Calculated properties

With r2SCAN, we obtain for CaLa2HfO6 (R3) a mean Bader basin volume (Ca) of 11.3 Å³, a mean Bader basin volume (La) of 19.3 Å³, a mean Bader basin volume (Hf) of 10.0 Å³ and a mean Bader basin volume (O) of 14.7 Å³.
With r2SCAN, we obtain for YZr5Al3 (P6_3/mcm) a mean Bader basin volume (Y) of 17.4 Å³, a mean Bader basin volume (Zr) of 19.7 Å³ and a mean Bader basin volume (Al) of 25.3 Å³.
With r2SCAN, we obtain for La2Co3CuGe4 (P-4m2) a mean Bader basin volume (La) of 20.5 Å³, a mean Bader basin volume (Co) of 14.6 Å³, a mean Bader basin volume (Cu) of 14.7 Å³ and a mean Bader basin volume (Ge) of 18.4 Å³.
Calculations on Sc4PSe3 (Cmmm) with r2SCAN yield a mean Bader basin volume (Sc) of 11.2 Å³, a mean Bader basin volume (P) of 27.7 Å³ and a mean Bader basin volume (Se) of 29.2 Å³.
With r2SCAN+rVV10, we obtain for lanthanum tritelluride (Cmcm) a mean Bader basin volume (La) of 22.2 Å³ and a mean Bader basin volume (Te) of 35.7 Å³.
With r2SCAN, we obtain for Cu6FeGeSe8 (F-43m) a mean Bader basin volume (Cu) of 14.5 Å³, a mean Bader basin volume (Fe) of 13.3 Å³, a mean Bader basin volume (Ge) of 16.4 Å³ and a mean Bader basin volume (Se) of 27.1 Å³.
With r2SCAN, we obtain for MgNiPdIn (F-43m) a mean Bader basin volume (Mg) of 5.5 Å³, a mean Bader basin volume (Ni) of 17.0 Å³, a mean Bader basin volume (Pd) of 21.8 Å³ and a mean Bader basin volume (In) of 17.9 Å³.
Calculations on Mg30MnAlO32 (P4/mmm) with r2SCAN+U yield a mean Bader basin volume (Mg) of 4.5 Å³, a mean Bader basin volume (Mn) of 11.5 Å³, a mean Bader basin volume (Al) of 3.3 Å³ and a mean Bader basin volume (O) of 14.0 Å³.
Calculations on Zr3PtC (Imma) with r2SCAN yield a mean Bader basin volume (Zr) of 14.3 Å³, a mean Bader basin volume (Pt) of 32.1 Å³ and a mean Bader basin volume (C) of 14.9 Å³.
With r2SCAN, we obtain for CaAu4Si2 (Cmmm) a mean Bader basin volume (Ca) of 13.3 Å³, a mean Bader basin volume (Au) of 21.9 Å³ and a mean Bader basin volume (Si) of 14.5 Å³.
Calculations on SrPdZnGe2 (I-4m2) with r2SCAN yield a mean Bader basin volume (Sr) of 18.3 Å³, a mean Bader basin volume (Pd) of 21.4 Å³, a mean Bader basin volume (Zn) of 15.6 Å³ and a mean Bader basin volume (Ge) of 21.8 Å³.
With r2SCAN+rVV10, we obtain for MgAuBi (F-43m) a mean Bader basin volume (Mg) of 7.2 Å³, a mean Bader basin volume (Au) of 32.4 Å³ and a mean Bader basin volume (Bi) of 32.8 Å³.
With r2SCAN, we obtain for KSmPdO3 (C2/m) a mean Bader basin volume (K) of 18.6 Å³, a mean Bader basin volume (Sm) of 15.4 Å³, a mean Bader basin volume (Pd) of 17.0 Å³ and a mean Bader basin volume (O) of 13.6 Å³.
Calculations on zirconium ditelluride (C2/m) with r2SCAN+rVV10 yield a mean Bader basin volume (Zr) of 15.3 Å³ and a mean Bader basin volume (Te) of 32.4 Å³.
Calculations on Cs2KLaF6 (P2_1/c) with r2SCAN yield a mean Bader basin volume (Cs) of 37.6 Å³, a mean Bader basin volume (K) of 19.3 Å³, a mean Bader basin volume (La) of 18.8 Å³ and a mean Bader basin volume (F) of 18.9 Å³.
With r2SCAN, we obtain for SrLaNi2Sb2 (P-3m1) a mean Bader basin volume (Sr) of 20.0 Å³, a mean Bader basin volume (La) of 22.6 Å³, a mean Bader basin volume (Ni) of 19.5 Å³ and a mean Bader basin volume (Sb) of 33.1 Å³.